crystal; space group; system; functional; remark; result
WVO4; Pbcn; (010) face, slab thickness = 16.6 Å; DFT (r2SCAN); not the ground state; "mean NN distance 1.884 Å; slab thickness between the outermost nuclei 16.38 Å; shortest interatomic distance 1.779 Å"
CuAg; P4/nmm; -; DFT (PBEsol); -; E_f 0.06 eV/atom